Q: What does DFT-HSE06 give for Cr₆ScLu₂N₉ (R3̄)?
A: The unit cell volume (hexagonal axes) is 541.6 Å³ and the number of atoms in the cell is 54.

Task: estimate the DFT-PBE result for zinc-blende ZnTe.
Answer: cell volume V 236.0 Å³ and number of formula units Z 4